DFT results

| Compound | Symmetry | Case | Functional | Remark | Result |
|---|---|---|---|---|---|
| cubic Sc2O3 | Ia-3 | (111) surface, ending in 3 O over 3 O and 3 O | r2SCAN meta-GGA | - | surface energy 1.1 J/m² |
| BiSb3V4O16 | P2 | - | DFT (PBEsol) | - | volume 13 Å³ per atom |
| Cs2Pu3O8(SeO3)2 | P-1 | - | HSE06 hybrid DFT | - | calculated least direct gap 2.81 eV |
| Ca$_6$Ag$_5$Zn | #65 | - | r2SCAN meta-GGA | - | absorption of a small sphere in water (400 to 700 nm) 45 μm²/μm³; absorption of a small sphere in water (700 to 1350 nm) 6.9 μm²/μm³ |
| B4 zinc(II) oxide | - | +1.5% shear strain between [0001] and [11-20] | r2SCAN meta-GGA | - | mean distance to the nearest neighbour 1.975 Å; shortest distance from Zn to its first shell of neighbours 1.975 Å; longest distance from Zn to its first shell of neighbours 1.980 Å |
| K2PmSmTe4 | P2/m | - | r²SCAN+rVV10 | - | formation energy -1.7 eV per atom |
| GaN–Zr$_{0.1}$Hf$_{0.9}$O$_2$ interface | - | - | r²SCAN with hybrid band edges | a learned potential made the glass | hole barrier 1.069 eV |
| KAuS$_3$ | #15 | - | r²SCAN+rVV10 | - | energy above hull 52 meV/atom; cohesive energy 3.30 eV/atom; density 4.30 g/cm³; formation energy with spin-orbit coupling -0.499 eV/atom |
| HfMoS$_3$Te | #156 | - | r²SCAN+rVV10 | - | density 6.377 g/cm³; mean distance to the nearest neighbour 2.535 Å; lattice constant a 3.513 Å; lattice constant c 12.14 Å; mean distance from the Mo site to its 6 nearest neighbours 2.467 Å |
| GaScIn$_2$N$_4$ | #8 | -2% biaxial strain in the (100) plane | r2SCAN meta-GGA | without LO-TO splitting | highest zone-center phonon frequency 645 cm⁻¹ |
| glassy 64SiO$_2$–36MgO (mol%) | - | - | r²SCAN with HSE06's shift | a learned potential made the glass | calculated Tauc gap 6.265 eV; refractive index at 633 nm 1.560 |
| GaTeI$_7$ | #7 | - | r²SCAN+rVV10 | - | formation energy -0.3 eV per atom |
| Ta2Ni2GeSi | Pmc21 | - | DFT (PBEsol) | - | elastic Debye temperature 391.9 K |
| Tm2Ni2In | Cmmm | - | r2SCAN meta-GGA | - | bulk modulus 90 GPa |
| Hf$_3$Zr$_3$MnSn$_2$ | #189 | - | r2SCAN meta-GGA | - | formation energy -0.4 eV per atom |
| TiNiP$_2$ | #62 | - | HSE06 hybrid DFT | - | calculated band gap 0.0 eV |
| Pb$_2$Ti$_3$O$_8$ | #12 | point defect $\mathrm{Pb_{Ti}}$, site 4h at 0 0.26 0.5, in the growth that favours it most | r²SCAN+rVV10 with HSE06 band edges | further charges may be stable | formation energy with Fermi level in mid gap 1.15 eV |
| W$_2$Zr$_2$S$_7$Se | #156 | - | r²SCAN+D3(BJ) | - | lowest optical phonon at the zone centre (negative if imaginary) 13.88 cm⁻¹ |
| Sc$_4$InGaN$_2$ | #187 | - | r2SCAN meta-GGA | - | bulk modulus 113 GPa |
| (001)-oriented Cu$_2$CdGeTe$_2$S$_2$ surface | #5 | - | r2SCAN meta-GGA | - | surface energy 0.4 J/m² |
| HfTiFe$_2$Co$_2$Al$_2$ | #115 | - | r2SCAN meta-GGA | - | bulk modulus 199 GPa |
| Ba$_4$AgAuO$_6$ | #63 | point defect $\mathrm{Au_{Ba}}$, site 8g at 0.15 0.93 0.25 | HSE06 hybrid DFT | further charges may be stable | transition level above valence band (0/-1) 0.58 eV; transition level below conduction band (0/-1) 2.49 eV; transition level above valence band (-1/-3) 2.53 eV; transition level below conduction band (-1/-3) 0.53 eV |
| Bi2SbSe3 | P-3m1 | - | r²SCAN+rVV10 | - | band centre from the Fermi level (filled shells, Sb 5p) -2.76 eV; electrons per atom (filled shells, Se 4p) 4.5; band centre from the Fermi level (filled shells, Se 4p) -3.22 eV |
| Rb$_2$TiSi$_6$O$_{15}$ | #9 | - | r2SCAN meta-GGA | signs depend on the cell's orientation | Pockels coefficient (r42) 0.22 pm/V; Pockels coefficient (r33) 0.19 pm/V; Pockels coefficient (r13) 0.16 pm/V; Pockels coefficient (r53) -0.05 pm/V |
| RbGeON | #29 | - | r2SCAN meta-GGA | - | field gradient Vzz (N) -7.49 ×10²¹ V/m²; field gradient's asymmetry (N) 0.08; quadrupole coupling size (N) 3.70 MHz; highest NQR line (N) 2.85 MHz |
| Ca2FeTeO6 | P-1 | - | r²SCAN+U | - | elastic constant (C45) -4.6 GPa; elastic constant (C46) -5.7 GPa; elastic constant (C56) -1.9 GPa |
| La$_2$TiCuAs$_2$O$_2$ | #115 | - | r2SCAN meta-GGA | - | quadrupole coupling size (Ti) 0.664 MHz; highest NQR line (Ti) 0.141 MHz; field gradient Vzz (Cu) 1.50 ×10²¹ V/m²; field gradient's asymmetry (Cu) 0.03; quadrupole coupling size (Cu) 7.96 MHz; highest NQR line (Cu) 3.98 MHz |
| Nb2V2W3 | C2/m | - | r2SCAN meta-GGA | - | volume 16 Å³ per atom |
| Sc6CoPt5 | Cmmm | - | r2SCAN meta-GGA | - | resistivity times mean free path along worst axis 19.3 ×10⁻¹⁶ Ω m² |
| TaWSSe$_3$ | #156 | - | HSE06+D3(BJ) | - | formation energy -0.9 eV per atom |
| La$_2$MgO$_4$ | #64 | - | G0W0 from r²SCAN (with r²SCAN's spin-orbit coupling added) | - | calculated least direct gap by G0W0 with spin-orbit coupling 5.66 eV; calculated excess of the least direct gap over the band gap by G0W0 with spin-orbit coupling 0.00 eV |
| Bi$_2$MgO$_4$ | #12 | point defect $\mathrm{V_{Mg}}$ | r²SCAN with HSE06 band edges | - | unpaired electrons (charge +3) 1; unpaired electrons (charge +1) 1; unpaired electrons (charge 0) 0.00; unpaired electrons (charge -2) 0.00 |